1. Ca3BiP (#10): r2SCAN+rVV10 field gradient Vzz (Bi) -17.3 ×10²¹ V/m², field gradient's asymmetry (Bi) 0.76, quadrupole coupling size (Bi) 177 MHz, highest NQR line (Bi) 28.0 MHz, field gradient Vzz (P) -3.06 ×10²¹ V/m², field gradient's asymmetry (P) 0.85